formula  space group  case  measured  functional  result
CuInSe2  P-4m2  -  CuInSe2 (I-42d): standard entropy 163 J/(mol K) (298 K, EMF); CuInSe2 (chalcopyrite, I-42d): linear thermal expansion coefficient 6.6 10⁻⁶/K (300 K)  PET-OMAD-S (machine-learned potential)  lowest zone-centre optic mode frequency (negative when imaginary) 48.68 cm^-1; average linear thermal expansion coefficient at room temperature 7.426 ×10⁻⁶ K⁻¹; heat-capacity-weighted average of the mode Grüneisen parameters at room temperature 0.814; C_p at room temperature 96.20 J/(mol K); entropy at 298.15 K 161.56 J/(mol K)
Na2ZnGe  Cmcm  -  -  DFT (r2SCAN)  E_hull 0.0 meV per atom; cohesive energy (E_coh) 2.08 eV per atom; D(E_F) 0.06 per eV per atom; bare electronic specific heat coefficient γ 0.56 mJ/(mol K²); calculated density 3.33 g/cm3
moganite (silicon(IV) oxide) (SiO2)  C2/c  -  SiO2 (quartz, P3121): standard entropy 41.4 J/(mol K) (298 K, calorimetry)  DFT (r2SCAN)  S_vib(50 K) 2.7 J/(mol K); S_vib(100 K) 9.6 J/(mol K); S_vib(200 K) 26.1 J/(mol K); S_vib(298 K) 41.4 J/(mol K); S_vib(600 K) 78.9 J/(mol K); S_vib(1000 K) 112.5 J/(mol K)
N4 Os1 Ru1  P2/m  1 + 1 superlattice  -  PBEsol+DMFT  electronic specific-heat coefficient γ 7.038 mJ/(mol K²)
Ba3Ni3As4  C2/m  -  -  PET-MAD, harmonic, on a structure that the potential relaxed and DFT didn't  edge ratio ν_high/ν_low of the lowest-lying vibrational band gap predicted by an ML potential (1 for a gapless spectrum) 1; MLIP zero-point energy E_ZPE 24.0 meV per atom; vibrational entropy at 298 K from a machine-learning potential 414 J/(mol K)
Zr2Co2In  P4/mbm  -  -  r2SCAN+DMFT at 600 K with a fixed double counting  minimum of the magnetic-ion character at the VBM and at the CBM (DMFT, 0 if gapless or if the gap is set by a wide band) 0.00 %; electronic heat capacity coefficient by DMFT 16.0 mJ/(mol K²)
Co1 Ni5  P2/m  -  -  PBEsol+DMFT  electronic specific-heat coefficient γ 149.94 mJ/(mol K²)
La4Ni2InGe4  C2/m  -  -  DFT (r2SCAN)  E_hull 22 meV per atom; cohesive energy (E_coh) 4.71 eV per atom; D(E_F) 0.42 per eV per atom; bare electronic specific heat coefficient γ 10.8 mJ/(mol K²); calculated density 7.15 g/cm3
Cu3 Ni1 Sn4 Sr2  P-4m2  -  -  DFT (r2SCAN)  E_hull 37 meV per atom; cohesive energy (E_coh) 3.65 eV per atom; D(E_F) 0.45 per eV per atom; bare electronic specific heat coefficient γ 10.5 mJ/(mol K²); calculated density 6.84 g/cm3; formation energy with SOC -0.357 eV per atom
Ga4 Mg3 Pd2 Zn2  P-3m1  -  -  DFT (r2SCAN)  E_hull 75 meV per atom; cohesive energy (E_coh) 2.83 eV per atom; D(E_F) 0.30 per eV per atom; bare electronic specific heat coefficient γ 7.7 mJ/(mol K²); calculated density 6.05 g/cm3
Cs4Pt  P21/m  -  -  a learned potential, harmonic, at constant volume, without any electrons' part, on a structure that the potential relaxed and DFT didn't  constant-volume heat capacity C_V at 298 K (MLIP, harmonic approximation) 124.0 J/(mol K)
Br6 Cu1 Li3  R3  -  -  PBEsol+DMFT  electronic specific-heat coefficient γ 34.07 mJ/(mol K²)